Crystal & Space group & Theory & Remark & Result \\
\hline
Mg2CdZnS4 & #31 & r2SCAN+rVV10 & - & cell volume V 356.2 Å³; number of formula units Z 2 \\
In2Ga3AlSb3As3 & #8 & PBE+D3(BJ) & - & volume of the conventional unit cell 666.2 Å³; number of formula units Z 2; volume per atom 27.76 Å³ \\
magnesium metavanadate & #12 & r2SCAN meta-GGA & - & unit cell volume (36 atoms) 921.6 Å³ \\
Ba4SbP & #63 & PET-MAD-S 1.6 (machine-learned potential) & - & unit-cell volume (24 atoms) 939.5 Å³; volume per atom 39.15 Å³ \\
Hf3NbC2N2 & #99 & SCAN & - & unit cell volume (8 atoms) 93.05 Å³ \\
SrCdSi & #194 & r2SCAN meta-GGA & - & cell volume 159.2 Å³; number of atoms in the cell 6 \\
OsRh2Ir2Pt & #99 & r2SCAN meta-GGA & - & volume of the unit cell 85.14 Å³; number of formula units Z 1; volume per atom 14.19 Å³ \\
Mo4Al3 & P6/mmm & PET-MAD-S 1.6 (machine-learned potential) & - & volume of the unit cell (Z = 1) 104.5 Å³ \\
SrFI & P4/nmm & PET-MAD-S 1.6 (machine-learned potential) & doubtful: it relaxed to a cell whose proportions differ from the given one's by over 8% & cell volume 163.0 Å³; number of atoms in the cell 6 \\
CeTi4S8 & #166 & r2SCAN meta-GGA & - & unit cell volume (hexagonal axes) 826.4 Å³; number of atoms in the cell 39; volume per atom 21.19 Å³ \\
YIn7Sb24S48 & #8 & HSE06+D3 & - & volume of the unit cell (160 atoms) 3920 Å³ \\
GeBi2Te4 & R3m & rev-vdW-DF2 & - & unit-cell volume (hexagonal axes) 684.1 Å³; number of atoms in the cell 21 \\